Simulation summary

crystal; space group; case; theory; remark; result
tetragonal NbAs; I41md; shear strain of +3.38% between the [001] and [110] directions; HSE06; -; "energy relative to the unstrained cell 4.871 meV/atom; shear stress 2.947 GPa"
monoclinic In2Ga4Te5Se; Cm; biaxial ε∥ = -3%, (010) plane; r2SCAN+D3(BJ); -; "energy relative to the unstrained cell 9.923 meV/atom; mean in-plane stress, positive in tension -1.728 GPa"
monoclinic Zn6SSe2Te3; Pm; biaxial ε∥ = +3%, (001) plane; Stillinger-Weber (force field); -; "energy relative to the unstrained cell 18.78 meV/atom; mean in-plane stress, positive in tension 3.761 GPa"
trigonal GeSi5; P3m1; +1.2% strain applied along the [11-20] axis; Tersoff (force field); -; "energy relative to the unstrained cell 1.300 meV/atom; uniaxial stress, positive in tension 1.707 GPa"
tetragonal Hg2GeTe4; I-4; biaxial ε∥ = -2%, (100) plane; GAM; -; "energy relative to the unstrained cell 3.003 meV/atom; mean in-plane stress, positive in tension -0.616 GPa"
trigonal Fe5Sn; P-3m1; biaxial ε∥ = -4.5%, (0001) plane; PBEsol; doubtful; energy relative to the unstrained cell 64.12 meV/atom
Al3InSe4; Pm-3m; +1.6% uniaxial strain along [110]; r2SCAN; -; "energy relative to the unstrained cell 1.090 meV/atom; uniaxial stress, positive in tension 0.879 GPa"
hexagonal Ti2PSb; P63/mmc; -2% strain applied along the [11-20] axis; PET-OMat-S (machine-learned potential); -; "energy relative to the unstrained cell 3.379 meV/atom; uniaxial stress, positive in tension -2.921 GPa"